Co2Ga in I4/mmm
functional: r2SCAN
bulk modulus: 161 GPa

tetragonal Sr5As2OS in P4/mmm, tetragonal
functional: r²SCAN+rVV10
bulk modulus: 51 GPa

monoclinic ZnGe(PO4)2 in C2/m, monoclinic
functional: r2SCAN
bulk modulus: 88 GPa

hexagonal Ti5C2N3 in P-6m2, hexagonal
functional: PET-OMat-S (machine-learned potential)
bulk modulus: 234 GPa

triclinic CdBiSb in P1, triclinic
functional: r²SCAN+rVV10
bulk modulus: 57 GPa

orthorhombic RhPdB in Fdd2, orthorhombic
functional: r2SCAN
bulk modulus: 237 GPa

rhombohedral Bi3ScS6 in R-3, rhombohedral
functional: r²SCAN+rVV10
bulk modulus: 56 GPa

orthorhombic Ni3Ga2Al in P212121, orthorhombic
functional: r2SCAN
bulk modulus: 168 GPa

Na3Bi2O6 in P2/c
functional: r2SCAN
bulk modulus: 59 GPa

hexagonal Ba3Zn5 in P63/mmc, hexagonal
functional: r2SCAN
bulk modulus: 32 GPa

rhombohedral Ta2Mo3 in R-3m, rhombohedral
functional: PET-OMat-S (machine-learned potential)
bulk modulus: 230 GPa

cubic Mg2HfPt in F-43m, cubic
functional: r2SCAN
bulk modulus: 116 GPa

rhombohedral Ba3Y4O9 in R3, rhombohedral
functional: r2SCAN
bulk modulus: 112 GPa

cubic VMo3 in Fm-3m, cubic
functional: r2SCAN
bulk modulus: 258 GPa

rhombohedral Cd2HgZn2Se5 in R3m, rhombohedral
functional: Stillinger-Weber (force field)
bulk modulus: 58 GPa

Fe7(AsO4)6 in P-1
functional: r²SCAN+U
bulk modulus: 102 GPa

tetragonal Zn2Al in I4/mmm, tetragonal
functional: r2SCAN
bulk modulus: 89 GPa

Sr2AgO2F in R-3m
functional: r2SCAN
bulk modulus: 60 GPa

orthorhombic Mn2NTe in Cmcm, orthorhombic
functional: r2SCAN
bulk modulus: 31 GPa

orthorhombic La2AlTe in Cmcm, orthorhombic
functional: r2SCAN
bulk modulus: 53 GPa

monoclinic FeV2O6 in C2/c, monoclinic
functional: r²SCAN+U
bulk modulus: 63 GPa

cubic Ca11Ga7 in Fm-3m, cubic
functional: r2SCAN
bulk modulus: 36 GPa

tetragonal AuGaS2 in P42/m, tetragonal
functional: r2SCAN
bulk modulus: 9 GPa

rhombohedral Sb2TeSe2 in R3m, rhombohedral
functional: r2SCAN
bulk modulus: 24 GPa